Calculated properties

Compound  Symmetry  Method  Absorption cross section per unit volume of a small sphere in water from 400 to 700 nm [μm²/μm³]  Absorption cross section per unit volume of a small sphere in water from 700 to 1350 nm [μm²/μm³]
Y2Rh4ZnGe3  P-4m2, tetragonal  r2SCAN  20  5.9
Ni5GeSe2  I4/mmm, tetragonal  r²SCAN+rVV10  23  3.6
PdIn3  Pnma, orthorhombic  r2SCAN  10  2.7
MnRh4Ir  Cmmm, orthorhombic  r2SCAN  7.5  2.0
Sc2Pd8As  P4/mmm, tetragonal  r2SCAN  12  3.2
ZrV  P4/nmm, tetragonal  r2SCAN  12  4.5
Mn2PdS4  Fd-3m, cubic  r2SCAN  18  7.6
BaCaCuSb2  Cmc2_1, orthorhombic  r²SCAN+rVV10  11  10
Nb2IrB2  P4/mbm, tetragonal  r2SCAN  9.6  4.9
Y3Rh2PtSn3  P-62m, hexagonal  r2SCAN  13  4.4
neptunium  Pnma, orthorhombic  r2SCAN  7.5  2.3
Sc2CoSn6  Cmmm, orthorhombic  r2SCAN  12  4.9
W5Sb4  I4/m  r2SCAN  11  5.2
La3Ag2Zn3  Cmcm, orthorhombic  r2SCAN  27  4.6
Ta2Pd9Au  P4/mmm, tetragonal  r2SCAN  9.0  2.4
SrLaIn4  F-43m, cubic  r2SCAN  14  4.3
Rh3Zn2Ga  P4/mmm  r2SCAN  18  8.1
HfTiRhIr  F-43m, cubic  r2SCAN  14  7.5
Ta2NiS6  C2/m, monoclinic  r²SCAN+rVV10  8.2  3.9
dimolybdenum nitride  Pmmn, orthorhombic  r2SCAN  7.7  3.4
YRh4Zn8  I4/mmm, tetragonal  r2SCAN  21  5.5
TaAl5  P6_322, hexagonal  r2SCAN  8.3  3.8
CaMnCoGe2  I-4m2, tetragonal  r2SCAN  14  5.2
CaAgSn2Se4  P2/m  r²SCAN+rVV10  7.0  6.4
TiCu2P  I4_1/amd, tetragonal  r2SCAN  15  5.9
Pt2AuZn6  Immm, orthorhombic  r2SCAN  18  3.1
Ni4In  I4/m, tetragonal  r2SCAN  21  4.3
SrNiCuSi  P-3m1, trigonal  r2SCAN  28  5.8
RhPd2Cu5  I4/mmm, tetragonal  r2SCAN  17  4.3
Hf4NbC5  R-3m, rhombohedral  r2SCAN  14  8.2
Tc2C  P6_3/mmc, hexagonal  r2SCAN  5.7  3.5
TmFe6Sn6  P6/mmm, hexagonal  r2SCAN  11  4.3